DFT results

Mg₂ZnZr₂ (#139); optB86b-vdW; cell volume V (Z = 2): 203.5 Å³; volume per atom: 20.35 Å³
Co₃FePd₂ (#164); DFT (r2SCAN); unit cell volume: 75.95 Å³; number of formula units Z: 1; volume per atom: 12.66 Å³
Ba₂O₆PdZr (#225); OFR2; volume of the conventional unit cell (Z = 4): 541.7 Å³; volume per atom: 13.54 Å³
CaO₃Ti (#148); hybrid DFT (HSE06); unit-cell volume (hexagonal axes): 361.8 Å³; number of formula units Z: 6; volume per atom: 12.06 Å³
Ba₂Cl₂Cu₃O₄ (#139); DFT-PBE; conventional cell volume (22 atoms): 443.7 Å³; volume per atom: 20.17 Å³
Al₂As₃Ga (#44); PET-OMAD-S+D3(BJ) (machine-learned potential); unit cell volume: 266.2 Å³; number of atoms in the cell: 12
B₂Ga₃Nb (#5); DFT (r2SCAN); unit cell volume (144 atoms): 2068 Å³
SrNi3As2 (C2/m); DFT (r2SCAN); conventional cell volume (24 atoms): 397.7 Å³
α-MoO₃ (#62); rev-vdW-DF2; volume of the conventional unit cell: 204.3 Å³; number of atoms in the cell: 16
CCrGaNb (#164); DFT (r2SCAN); unit-cell volume (8 atoms): 107.2 Å³
Y3ZnN (P4/mmm); DFT-PBEsol; cell volume (5 atoms): 100.9 Å³
Mo₄W (#87); DFT (LDA); cell volume V: 151.1 Å³; number of formula units Z: 2; volume per atom: 15.11 Å³
BaCu₄Sb₂ (#166); DFT (r2SCAN); unit cell volume (hexagonal axes, Z = 3): 431.1 Å³; volume per atom: 20.53 Å³
C₄Ge₂PbSi₅ (#156); DFT (r2SCAN); conventional cell volume (Z = 1): 177.1 Å³
MoSe₃TeTi (#8); rev-vdW-DF2; conventional cell volume (12 atoms): 263.9 Å³; volume per atom: 21.99 Å³
BLaPt₃ (#99); DFT (r2SCAN); unit cell volume (5 atoms): 83.85 Å³
MnNbPb (#189); DFT-PBEsol; unit cell volume (Z = 3): 164.8 Å³; volume per atom: 18.31 Å³
Sc3CuSi2 (Pnma); DFT (r2SCAN); cell volume V (24 atoms): 441.4 Å³; volume per atom: 18.39 Å³
MgMoO₆Sr₂ (#87); DFT-PBEsol; cell volume V: 243.8 Å³; number of formula units Z: 2; volume per atom: 12.19 Å³
Li₄NpS₈U₃ (#166); DFT (r2SCAN); volume of the conventional unit cell (hexagonal axes): 1021 Å³; number of atoms in the cell: 48
ordered Al₀.₅Ga₀.₅Sb (#115); DFT (LDA); unit cell volume: 112.3 Å³; number of atoms in the cell: 4; volume per atom: 28.08 Å³
Cd₃MgS₂SeTe (#8); MACE-MPA-0+D3(BJ) (machine-learned potential); unit cell volume: 443.2 Å³; number of formula units Z: 2
TlSrI3 (Pnma); r2SCAN+rVV10; volume of the conventional unit cell (Z = 4): 800.0 Å³; volume per atom: 40.00 Å³
CoRu₃Si₁₀Ti (#160); PET-OMat-S (machine-learned potential); conventional cell volume (hexagonal axes, 45 atoms): 675.8 Å³; volume per atom: 15.02 Å³